DFT results

Crystal	Space group	System	Theory	Remark	Result
Nb2BAs	No. 194	-	r2SCAN	-	bare plasma frequency ω_pl 3.12 eV; square root of the mean-square Fermi velocity 4.31 ×10⁵ m/s; bulk resistivity × electron mean free path 23.5 ×10⁻¹⁶ Ω m²; ħω_p,min 2.65 eV; maximum plasma frequency 3.90 eV; ρλ product along the best axis 17.2 ×10⁻¹⁶ Ω m²
InSbSe	No. 6	-	HSE06 + SOC	-	900 K thermoelectric power (TEP) without doping -227 μV K⁻¹
alpha-trisilicon tetranitride	-	point defect Cr_i, Δμ at the growth limit of lowest defect ΔH_f	r²SCAN with HSE06 band edges	further charges may be stable	defect formation energy with E_F halfway between the VBM and CBM 2.76 eV
tau-Ni21Hf2B6	-	-	r2SCAN	-	optical dielectric constant (real part, 633 nm) -0.79; ε_2 at 633 nm 20
Ca2Pt4Ga3Ge	P-4m2	-	r2SCAN	-	optical dielectric constant (real part, 633 nm) -13; ε_2 at 633 nm 17
ordered In2Sb0.5As0.5Bi	No. 82	-	PBEsol	without LO-TO splitting	highest phonon wavenumber at q = 0 (without LO–TO splitting) 197 1/cm
In7GaPAs7	P1	neutral As vacancy (site 2 of 7), 32-atom cell	r2SCAN	doubtful	net magnetic moment of the simulation cell (spin only) 0.444 μ_B; maximum spin magnetic moment on a single atom 0.056 μ_B
MoVAlO7	No. 62	electron carriers	HSE06 + SOC	-	thermoelectric power at 900 K and a carrier density of 1e+18 cm⁻³ -759 μV K⁻¹; thermoelectric power at 900 K and a carrier density of 1e+19 cm⁻³ -561 μV K⁻¹; thermoelectric power at 900 K and a carrier density of 1e+20 cm⁻³ -361 μV K⁻¹; thermoelectric power at 900 K and a carrier density of 1e+21 cm⁻³ -154 μV K⁻¹